First-principles data

crystal  space group  case  method  remark  result
orthorhombic GdSI  Pmmn  -  r2SCAN+rVV10  -  highest phonon frequency ω<sub>max</sub> 329 cm-1; highest long-wavelength LO phonon frequency ω<sub>LO</sub> 322 cm-1; mean phonon frequency 137 cm-1; Debye temperature θ<sub>D</sub> from the average phonon frequency 263 K; width of the largest phonon bandgap 33 cm-1; zero-point energy (ZPE) 25.5 meV/atom
monoclinic Na<sub>2</sub>Li<sub>2</sub>SnO<sub>4</sub>  C2/m  +3% axial strain along [100] at fixed cross-section  PBEsol  -  lowest zone-center optical phonon frequency (negative if imaginary) 144.1 cm-1; average electronic part of the relative permittivity 3.205; directionally averaged long-wavelength refractive index 1.790
monoclinic Sc<sub>5</sub>NbN<sub>6</sub>  C2/m  -  r²SCAN  -  Sc 3d PDOS at E<sub>F</sub> (states/eV/Sc atom) 0.24; Nb 4d PDOS at E<sub>F</sub> (states/eV/Nb atom) 0.88; N 2p PDOS at E<sub>F</sub> (states/eV/N atom) 0.086
monoclinic Tl<sub>3</sub>La<sub>2</sub>AcTe<sub>6</sub>  C2/m  -  r2SCAN+rVV10 shifted to the HSE06 gap  -  long-wavelength refractive index 2.82; ion-clamped dielectric constant 7.93; n(589 nm) 3.16; static electronic birefringence 0.005; birefringence (λ = 589 nm) 0.024; energy at which direct absorption first reaches 1 per micrometre 2.62 eV
orthorhombic Cs<sub>2</sub>RbF<sub>3</sub>  Immm  -  HSE06  -  calculated direct band gap 7.32 eV; calculated E<sub>gap</sub> with SO coupling 7.26 eV
monoclinic Sb<sub>4</sub>Se<sub>3</sub>S<sub>3</sub>  P2<sub>1</sub>/m  -  PBEsol, with HSE06's band energies  -  τ<sub>m</sub> (holes) 11 fs; magnitude of the thermoelectric power α for hole doping of 10¹⁸ cm⁻³ within that model 510 uV/K; valence-band DOS mass m*<sub>DOS</sub> based on HSE06 band energies 1.85 m₀; hole mobility weighted by the density-of-states effective mass to the power 3/2 38 cm2/V·s
monoclinic Ho<sub>4</sub>Ni<sub>2</sub>InGe<sub>4</sub>  C2/m  -  r²SCAN  -  stiffness matrix element C<sub>46</sub> 6.1 GPa
monoclinic Li<sub>9</sub>Al<sub>4</sub>  C2/m  -  r²SCAN  -  Al 3p PDOS at E<sub>F</sub> (states/eV/Al atom) 0.44
orthorhombic Sr<sub>2</sub>LaCu<sub>2</sub>GaO<sub>7</sub>  Ima2  -  r2SCAN shifted to the HSE06 gap  -  long-wavelength refractive index 2.14; ion-clamped dielectric constant 4.56; n(589 nm) 2.28; static electronic birefringence 0.307; birefringence (λ = 589 nm) 0.445; Abbe no. 8.6
rhombohedral Na<sub>4</sub>Pu<sub>3</sub>SbS<sub>8</sub>  R-3m  -  r²SCAN  -  formation energy -1.65 eV per atom
monoclinic ZrO<sub>2</sub>  -  Mg atom occupying a Zr lattice site complexed with a C atom occupying an O lattice site  r²SCAN  -  minimum computed energy of the pair at 4.63 Å relative to the pair at its shortest separation (total charge -4) -0.70 eV; minimum computed energy of the pair at 4.94 Å relative to the pair at its shortest separation (total charge -4) -0.74 eV
Cr2AgAu9  P4/mmm  -  r²SCAN  -  Cr local moment 3.89 μB
double perovskite La<sub>2</sub>ZnTiO<sub>6</sub>  -  Al atom occupying a Zn lattice site, in the growth regime where the defect forms most readily  r2SCAN with HSE06 band edges  further charges may be stable  energy of defect formation with the Fermi level at the gap centre -0.45 eV
triclinic Y<sub>3</sub>RhPd  P-1  -  r²SCAN  -  B<sub>0</sub> 80 GPa
monoclinic Sn<sub>2</sub>SiSe<sub>3</sub>S  Cm  Cm-type order, 33% pairs of dissimilar atoms  r²SCAN  -  mass density 4.201 g cm⁻³; average distance from each atom to its closest neighbor 2.374 angstrom; cell length a 11.57 angstrom; cell parameter along the b axis 7.712 angstrom; unit cell dimension c 9.898 angstrom; interaxial angle β in the conventional cell 107.0 degrees
monoclinic CuAu<sub>5</sub>Ge  C2/c  -  r²SCAN  -  ⟨V<sub>Bader</sub>⟩(Cu) 11.7 Å3; ⟨V<sub>Bader</sub>⟩(Au) 19.3 Å3; ⟨V<sub>Bader</sub>⟩(Ge) 13.8 Å3
triclinic C<sub>22</sub>H<sub>36</sub>N<sub>2</sub>O<sub>8</sub>S<sub>2</sub>  P-1  -  r2SCAN+rVV10  -  ⟨V<sub>Bader</sub>⟩(C) 9.8 Å3; ⟨V<sub>Bader</sub>⟩(H) 5.9 Å3; ⟨V<sub>Bader</sub>⟩(O) 16.4 Å3; ⟨V<sub>Bader</sub>⟩(N) 12.9 Å3; ⟨V<sub>Bader</sub>⟩(S) 5.2 Å3
hexagonal BaCu<sub>3</sub>Te<sub>3</sub>  P6<sub>3</sub>/m  -  r2SCAN+rVV10  -  barium 5p occupation number per atom 6.0; occupied Ba 5p band centre relative to E<sub>F</sub> -13.32 eV; copper 3d occupation number per atom 9.8; occupied Cu 3d band centre relative to E<sub>F</sub> -2.54 eV; tellurium 5s occupation number per atom 1.8; occupied Te 5s band centre relative to E<sub>F</sub> -11.26 eV
triclinic C<sub>16</sub>H<sub>20</sub>Cu<sub>2</sub>MgN<sub>2</sub>O<sub>22</sub>  P-1  -  r2SCAN+rVV10 shifted to the HSE06 gap  -  energy at which direct absorption first reaches 1 per micrometre 3.66 eV; calculated offset of the absorption onset above the band gap 0.06 eV; energy at which direct absorption first reaches 10 per micrometre 3.71 eV; α<sub>direct</sub> at λ = 589 nm 0.00 per μm; photovoltaic efficiency limit of a 0.5 μm film from direct optical transitions 0.7 %
hexagonal Ba<sub>5</sub>Al<sub>5</sub>Sn  P-6m2  neutral vacancy on the Ba sublattice, 2i position, fractional coordinates 2/3, 1/3, 0.2, barium-rich environment  r²SCAN  -  formation energy of the unrelaxed defect 2.26 eV
Ca2Pd3PtAs4  P-4m2  -  r²SCAN  -  electric field gradient V<sub>zz</sub> at Ca -0.15 ×10²¹ V/m²; η<sub>Q</sub>(Ca) 0.20; Ca quadrupolar coupling magnitude 0.148 MHz; highest Ca NQR frequency 0.032 MHz
Cu(100) on cubic LaAlO<sub>3</sub>(100)  -  -  r2SCAN+rVV10  -  shortest nearest-neighbor distance across the interface 2.12 angstrom; interface dipole potential 1.62 eV
KInGe2O6  C2/c  (001) surface, 5.4 Å film  LDA  -  E<sub>vac</sub> − E<sub>CBM</sub> 5.34 eV
monoclinic Sr<sub>6</sub>Bi<sub>2</sub>AsSe  P2<sub>1</sub>/c  -  HSE06  -  calculated electronic band gap 0.00 eV
F-43m BAs(110) on Pbam PbZrO3(100)  -  -  r2SCAN+rVV10 with HSE06 band edges  -  VBO (film relative to the substrate) 0.629 eV; CBO (film relative to the substrate) -1.15 eV
ScTaN2O  Pmc21  -  PBEsol  -  formation energy -1.91 eV per atom
Cu3Ga3SiSe8  P-4  interstitial H, in the growth that favours it most  r2SCAN with HSE06 band edges  -  energy of formation for net charge +1 with the electron chemical potential at the VBM 0.79 eV; energy of formation for net charge -1 with the electron chemical potential at the VBM 3.04 eV
Fe6 Ge6 U1  P6/mmm  -  HSE06  doubtful  V/N 14.9 Å^3/atom
Sc11Pd4Al9  Cmmm  -  r²SCAN  -  L* (CIELAB colour) 80; colour parameter a* -1; CIE b* 3; chroma C* 3
tetragonal MnNi<sub>2</sub>Au  P4/mmm  -  r²SCAN  -  plasma energy ħω_p 5.92 eV; root-mean-square Fermi velocity 4.87 ×10⁵ m/s; ρλ 9.93 ×10⁻¹⁶ Ω m²; lowest Drude plasma frequency 5.91 eV; largest intraband plasma frequency 5.93 eV; best-axis ρλ 9.72 ×10⁻¹⁶ Ω m²
orthorhombic LaGaSb<sub>2</sub>  C222<sub>1</sub>  -  r2SCAN+rVV10  -  N(E<sub>F</sub>) 0.22 per eV per atom
cubic In<sub>3</sub>GaBi<sub>4</sub>  P-43m  -  r2SCAN+rVV10  -  ⟨V<sub>Bader</sub>⟩(In) 27.0 Å3; ⟨V<sub>Bader</sub>⟩(Ga) 23.5 Å3; ⟨V<sub>Bader</sub>⟩(Bi) 38.6 Å3